First-principles data

Within r2SCAN with HSE06 band edges, Sm on Pb's site in Li8PbO6 (R-3) (in the growth that favours it most) (remark: further charges may be stable) is found to have a formation energy (charge +1, Fermi level at VBM) of 2.25 eV, a formation energy (charge 0, Fermi level at VBM) of 1.91 eV and a formation energy (charge -1, Fermi level at VBM) of 3.38 eV. Al3 Cd1 N5 Si1 (P2_1, No. 4) was studied in r2SCAN+rVV10, where its average volume per atom equals 10.9 Å^3/atom. Within r²SCAN, CsPuRuO6 (P-1) is found to have a magnitude of the Ru spin magnetic moment with spin-orbit coupling of 1.17 Bohr magnetons. Fe4 Hf3 Sn1 (R-3m, No. 166) was studied in r²SCAN, where its density equals 12.17 g/cm^3, its mean distance to the closest neighbouring atom equals 2.665 Å, its lattice parameter a equals 4.379 Å, its c equals 21.63 Å and its avg. NN distance at the Sn site (8 neighbors) equals 2.709 Å. Within r²SCAN, NiGa on SiGe(001) is found to have an interfacial energy γ of 0.71 J/m2. BaAg2Te2 (P-1) was studied in r2SCAN+rVV10, where its energy separation between the two highest valence bands equals 0.08 eV. Ca1 S2 Y1 (P4/mmm, No. 123) was studied in r²SCAN, where its visible light transmittance of a 10 nm film equals 90 %, its spectral width of the indefinite-permittivity range equals 0.00 eV and its mean ε2 over 800–2500 nm (interband only, no Drude term) equals 0.24. Within HSE06, ScIn2VO6 (R3) is found to have a magnitude of the largest V magnetic moment within atomic spheres of 1.56 Bohr magnetons.